First-principles data

Task: estimate the HSE06+SOC result for BiS3Y in P2_1/m.
Answer: intrinsic electrical conductivity in the most conductive direction divided by the relaxation time at 900 K 0.00013 ×10¹⁸ per Ω m s, second-largest eigenvalue of the σ/τ tensor at zero doping and 900 K 0.00011 ×10¹⁸ per Ω m s and undoped electrical conductivity normalised by relaxation time τ (third principal axis, 900 K) 3.5e-05 ×10¹⁸ per Ω m s

Task: estimate the HSE06+SOC result for BeCu2SiTe4 in I-42m.
Answer: electrical conductivity per relaxation time σ/τ of the undoped material at 300 K 4.5e-06 ×10¹⁸ per Ω m s, electrical conductivity per relaxation time σ/τ of the undoped material at 600 K 0.0065 ×10¹⁸ per Ω m s and electrical conductivity per relaxation time σ/τ of the undoped material at 900 K 0.10 ×10¹⁸ per Ω m s

Task: estimate the r2SCAN+SOC result for CaAuP in P63/mmc (remark: The undoped crystal's own electrons and holes change the coefficient by 10 μV/K or more up to 10²⁰ per cm³ at 300 K, up to 10²⁰ at 600 K and up to 10²⁰ at 900 K, and the second set's often at heavier doping and lower temperature too. Those values, of which some even have their sign reversed, hang on the overlap, and on giving electrons and holes the same relaxation time. r2SCAN can close a real gap).
Answer: electrical conductivity per relaxation time σ/τ of the undoped material at 300 K 24 ×10¹⁸ per Ω m s, electrical conductivity per relaxation time σ/τ of the undoped material at 600 K 27 ×10¹⁸ per Ω m s and electrical conductivity per relaxation time σ/τ of the undoped material at 900 K 31 ×10¹⁸ per Ω m s

Q: What does r2SCAN+SOC give for Ag5AsF2O4 in Amm2 (remark: The undoped crystal's own electrons and holes change the coefficient by 10 μV/K or more up to 10²⁰ per cm³ at 300 K, up to 10²⁰ at 600 K and up to 10²¹ at 900 K, and the second set's often at heavier doping and lower temperature too. Those values, of which some even have their sign reversed, hang on the gap, and on giving electrons and holes the same relaxation time. r2SCAN usually makes a gap too narrow. HSE06 gives these bands a gap of 1.15 eV)?
A: The σaa/τ at zero doping and T = 300 K is 1.1 ×10¹⁸ per Ω m s, the σaa/τ at zero doping and T = 600 K is 4.4 ×10¹⁸ per Ω m s, the σaa/τ at zero doping and T = 900 K is 8.6 ×10¹⁸ per Ω m s, the undoped conductivity σ along lattice vector b divided by scattering time τ at 300 K is 0.57 ×10¹⁸ per Ω m s, the undoped conductivity σ along lattice vector b divided by scattering time τ at 600 K is 2.3 ×10¹⁸ per Ω m s and the undoped conductivity σ along lattice vector b divided by scattering time τ at 900 K is 4.6 ×10¹⁸ per Ω m s.

Q: What does r2SCAN+SOC give for AgGeInTe4 in I-4 (remark: The undoped crystal's own electrons and holes change the coefficient by 10 μV/K or more up to 10¹⁸ per cm³ at 900 K, and the second set's often at heavier doping and lower temperature too. Those values hang on the gap, and on giving electrons and holes the same relaxation time. r2SCAN usually makes a gap too narrow. HSE06 gives these bands a gap of 1.10 eV)?
A: The electrical conductivity per relaxation time σ/τ of the undoped material at 600 K is 0.0034 ×10¹⁸ per Ω m s and the electrical conductivity per relaxation time σ/τ of the undoped material at 900 K is 0.076 ×10¹⁸ per Ω m s.

Q: What does r2SCAN+SOC give for CaPbZn in P6_3mc (remark: The undoped crystal's own electrons and holes change the coefficient by 10 μV/K or more up to 10²⁰ per cm³ at 300 K, up to 10²⁰ at 600 K and up to 10²¹ at 900 K, and the second set's often at heavier doping and lower temperature too. Those values, of which some even have their sign reversed, hang on the overlap, and on giving electrons and holes the same relaxation time. r2SCAN can close a real gap. HSE06 gives these bands no gap)?
A: The electrical conductivity per relaxation time σ/τ of the undoped material at 300 K is 57 ×10¹⁸ per Ω m s, the electrical conductivity per relaxation time σ/τ of the undoped material at 600 K is 58 ×10¹⁸ per Ω m s and the electrical conductivity per relaxation time σ/τ of the undoped material at 900 K is 62 ×10¹⁸ per Ω m s.

Task: estimate the HSE06+SOC result for Bi3Te2S in P-3m1.
Answer: electrical conductivity per relaxation time σ/τ of the undoped material at 300 K 2.6 ×10¹⁸ per Ω m s, electrical conductivity per relaxation time σ/τ of the undoped material at 600 K 7.0 ×10¹⁸ per Ω m s and electrical conductivity per relaxation time σ/τ of the undoped material at 900 K 11 ×10¹⁸ per Ω m s

Task: estimate the HSE06+SOC result for O2Sb2Se3Sr2 in C2/m.
Answer: intrinsic electrical conductivity in the most conductive direction divided by the relaxation time at 600 K 0.00018 ×10¹⁸ per Ω m s, intrinsic electrical conductivity in the most conductive direction divided by the relaxation time at 900 K 0.013 ×10¹⁸ per Ω m s, second-largest eigenvalue of the σ/τ tensor at zero doping and 600 K 0.00015 ×10¹⁸ per Ω m s, second-largest eigenvalue of the σ/τ tensor at zero doping and 900 K 0.011 ×10¹⁸ per Ω m s, undoped electrical conductivity normalised by relaxation time τ (third principal axis, 600 K) 1.6e-05 ×10¹⁸ per Ω m s and undoped electrical conductivity normalised by relaxation time τ (third principal axis, 900 K) 0.0012 ×10¹⁸ per Ω m s

Q: What does HSE06+SOC give for AsGa3SeTe2 in Cm?
A: The electrical conductivity per relaxation time σ/τ of the undoped material at 900 K is 0.0018 ×10¹⁸ per Ω m s.

Q: What does HSE06+SOC give for BCu2InSe4 in I-4?
A: The electrical conductivity per relaxation time σ/τ of the undoped material at 900 K is 0.00022 ×10¹⁸ per Ω m s.

Q: What does r2SCAN+SOC give for BeTe2Zn in P-4m2?
A: The electrical conductivity per relaxation time σ/τ of the undoped material at 900 K is 5.3e-05 ×10¹⁸ per Ω m s.

Task: estimate the r2SCAN+SOC result for Bi2O2S3Sr2 in C2/m.
Answer: electrical conductivity per relaxation time σ/τ of the undoped material at 900 K 0.0026 ×10¹⁸ per Ω m s